{"formula": "Ga2SiSe", "sg": "I-42d", "xc": "derived from AMSET without the carriers' screening of phonons (r2SCAN's bands fitted to HSE06's, with spin-orbit coupling), and from the phonons' Boltzmann equation (r2SCAN)", "figure of merit zT at 600 K and optimal hole doping, with κl scaled from its 300 K value": 0.37}
{"formula": "HgCdTe2", "sg": "I-42d", "case": "temperature: 300", "xc": "derived from AMSET without the carriers' screening of phonons (r2SCAN's bands fitted to HSE06's, with spin-orbit coupling), and from the phonons' Boltzmann equation (r2SCAN)", "figure of merit zT at 600 K and optimal hole doping, with κl scaled from its 300 K value": 1.02}
{"formula": "chalcopyrite zinc silicon arsenide", "xc": "derived from AMSET without the carriers' screening of phonons (r2SCAN's bands fitted to HSE06's, with spin-orbit coupling), and from the phonons' Boltzmann equation (r2SCAN+rVV10)", "figure of merit zT at 600 K and optimal hole doping, with κl scaled from its 300 K value": 0.181}
{"formula": "MgSnP2", "sg": "I-42d", "xc": "derived from AMSET without the carriers' screening of phonons (r2SCAN's bands fitted to HSE06's, with spin-orbit coupling), and from the phonons' Boltzmann equation (r2SCAN)", "figure of merit zT at 600 K and optimal hole doping, with κl scaled from its 300 K value": 0.153}
{"formula": "LuAgSe2", "sg": "P212121", "xc": "derived from AMSET without the carriers' screening of phonons (r2SCAN's bands fitted to HSE06's, with spin-orbit coupling), and from the phonons' Boltzmann equation (r2SCAN)", "figure of merit zT at 600 K and optimal hole doping, with κl scaled from its 300 K value": 0.285}
{"formula": "CsK2Ag3As2", "sg": "R-3m", "xc": "derived from AMSET without the carriers' screening of phonons (r2SCAN's bands fitted to HSE06's, with spin-orbit coupling), and from the phonons' Boltzmann equation (r2SCAN+rVV10)", "figure of merit zT at 600 K and optimal hole doping, with κl scaled from its 300 K value": 0.482}